First-principles data

## AgCu3F7 (space group P-1)
r2SCAN results
constant-volume heat capacity at 50 K: 64 J/(mol K)
constant-volume heat capacity at 100 K: 132 J/(mol K)
constant-volume heat capacity at 200 K: 208 J/(mol K)
constant-volume heat capacity at 298 K: 239 J/(mol K)
constant-volume heat capacity at 600 K: 264 J/(mol K)
constant-volume heat capacity at 1000 K: 271 J/(mol K)

## CsCuC2 (space group P4_2/mmc, tetragonal)
r2SCAN results
constant-volume heat capacity at 50 K: 36.4 J/(mol K)
constant-volume heat capacity at 100 K: 52.4 J/(mol K)
constant-volume heat capacity at 200 K: 71.2 J/(mol K)
constant-volume heat capacity at 298 K: 80.0 J/(mol K)
constant-volume heat capacity at 600 K: 89.6 J/(mol K)
constant-volume heat capacity at 1000 K: 94.4 J/(mol K)

## SmBi2O4Cl (space group P4/mmm, tetragonal)
r2SCAN results
constant-volume heat capacity at 50 K: 48.0 J/(mol K)
constant-volume heat capacity at 100 K: 94.4 J/(mol K)
constant-volume heat capacity at 200 K: 147.2 J/(mol K)
constant-volume heat capacity at 298 K: 171.2 J/(mol K)
constant-volume heat capacity at 600 K: 191.2 J/(mol K)
constant-volume heat capacity at 1000 K: 196.8 J/(mol K)

## Tl2Sn2S3 (space group C2/c, monoclinic)
r2SCAN+rVV10 results
constant-volume heat capacity at 50 K: 88.2 J/(mol K)
constant-volume heat capacity at 100 K: 130.2 J/(mol K)
constant-volume heat capacity at 200 K: 159.6 J/(mol K)
constant-volume heat capacity at 298 K: 167.3 J/(mol K)
constant-volume heat capacity at 600 K: 172.9 J/(mol K)
constant-volume heat capacity at 1000 K: 173.6 J/(mol K)

## Sr3Si2P4 (space group C2/c, monoclinic)
r2SCAN+rVV10 results
constant-volume heat capacity at 50 K: 51.3 J/(mol K)
constant-volume heat capacity at 100 K: 115.2 J/(mol K)
constant-volume heat capacity at 200 K: 177.3 J/(mol K)
constant-volume heat capacity at 298 K: 199.8 J/(mol K)
constant-volume heat capacity at 600 K: 217.8 J/(mol K)
constant-volume heat capacity at 1000 K: 222.3 J/(mol K)

## Zr4O5N2 (space group I4cm, tetragonal)
r2SCAN results
constant-volume heat capacity at 50 K: 20 J/(mol K)
constant-volume heat capacity at 100 K: 73 J/(mol K)
constant-volume heat capacity at 200 K: 158 J/(mol K)
constant-volume heat capacity at 298 K: 206 J/(mol K)
constant-volume heat capacity at 600 K: 253 J/(mol K)
constant-volume heat capacity at 1000 K: 266 J/(mol K)

## TbPt2Si2 (space group I4/mmm)
r2SCAN results
constant-volume heat capacity at 50 K: 48.5 J/(mol K)
constant-volume heat capacity at 100 K: 77.5 J/(mol K)
constant-volume heat capacity at 200 K: 105.0 J/(mol K)
constant-volume heat capacity at 298 K: 114.5 J/(mol K)
constant-volume heat capacity at 600 K: 122.0 J/(mol K)
constant-volume heat capacity at 1000 K: 123.5 J/(mol K)

## cubic K2MnF6
r2SCAN+U results
constant-volume heat capacity at 50 K: 58.5 J/(mol K)
constant-volume heat capacity at 100 K: 108.0 J/(mol K)
constant-volume heat capacity at 200 K: 162.0 J/(mol K)
constant-volume heat capacity at 298 K: 188.1 J/(mol K)
constant-volume heat capacity at 600 K: 213.3 J/(mol K)
constant-volume heat capacity at 1000 K: 220.5 J/(mol K)

## CrB6H16 (space group P-1, triclinic)
r2SCAN+rVV10 results
constant-volume heat capacity at 50 K: 37 J/(mol K)
constant-volume heat capacity at 100 K: 76 J/(mol K)
constant-volume heat capacity at 200 K: 140 J/(mol K)
constant-volume heat capacity at 298 K: 202 J/(mol K)
constant-volume heat capacity at 600 K: 347 J/(mol K)
constant-volume heat capacity at 1000 K: 448 J/(mol K)

## ZnPtF6 (space group R-3)
r2SCAN results
constant-volume heat capacity at 50 K: 32.8 J/(mol K)
constant-volume heat capacity at 100 K: 80.0 J/(mol K)
constant-volume heat capacity at 200 K: 136.8 J/(mol K)
constant-volume heat capacity at 298 K: 163.2 J/(mol K)
constant-volume heat capacity at 600 K: 188.8 J/(mol K)
constant-volume heat capacity at 1000 K: 195.2 J/(mol K)

## SnCl2·2H2O (space group P21/c)
r2SCAN+rVV10 results
constant-volume heat capacity at 50 K: 43.2 J/(mol K)
constant-volume heat capacity at 100 K: 80.1 J/(mol K)
constant-volume heat capacity at 200 K: 117.0 J/(mol K)
constant-volume heat capacity at 298 K: 135.9 J/(mol K)
constant-volume heat capacity at 600 K: 166.5 J/(mol K)
constant-volume heat capacity at 1000 K: 186.3 J/(mol K)

## C15b YMgNi4
r2SCAN results
constant-volume heat capacity at 50 K: 28.8 J/(mol K)
constant-volume heat capacity at 100 K: 85.2 J/(mol K)
constant-volume heat capacity at 200 K: 127.8 J/(mol K)
constant-volume heat capacity at 298 K: 139.2 J/(mol K)
constant-volume heat capacity at 600 K: 147.0 J/(mol K)
constant-volume heat capacity at 1000 K: 148.8 J/(mol K)

## NdSeF (space group P4/nmm, tetragonal)
r2SCAN results
constant-volume heat capacity at 50 K: 19.8 J/(mol K)
constant-volume heat capacity at 100 K: 46.2 J/(mol K)
constant-volume heat capacity at 200 K: 64.8 J/(mol K)
constant-volume heat capacity at 298 K: 69.9 J/(mol K)
constant-volume heat capacity at 600 K: 73.5 J/(mol K)
constant-volume heat capacity at 1000 K: 74.4 J/(mol K)

## Mg2Cd3TeS4 (space group I-4m2, tetragonal)
r2SCAN+rVV10 results
constant-volume heat capacity at 50 K: 77 J/(mol K)
constant-volume heat capacity at 100 K: 144 J/(mol K)
constant-volume heat capacity at 200 K: 208 J/(mol K)
constant-volume heat capacity at 298 K: 229 J/(mol K)
constant-volume heat capacity at 600 K: 244 J/(mol K)
constant-volume heat capacity at 1000 K: 247 J/(mol K)

## NdRh3B (space group Pm-3m, cubic)
r2SCAN results
constant-volume heat capacity at 50 K: 35.0 J/(mol K)
constant-volume heat capacity at 100 K: 74.0 J/(mol K)
constant-volume heat capacity at 200 K: 100.0 J/(mol K)
constant-volume heat capacity at 298 K: 111.0 J/(mol K)
constant-volume heat capacity at 600 K: 120.5 J/(mol K)
constant-volume heat capacity at 1000 K: 123.0 J/(mol K)

## Ba2RhO3F (space group P4/nmm)
r2SCAN results
constant-volume heat capacity at 50 K: 39.9 J/(mol K)
constant-volume heat capacity at 100 K: 88.9 J/(mol K)
constant-volume heat capacity at 200 K: 134.4 J/(mol K)
constant-volume heat capacity at 298 K: 152.6 J/(mol K)
constant-volume heat capacity at 600 K: 168.0 J/(mol K)
constant-volume heat capacity at 1000 K: 172.2 J/(mol K)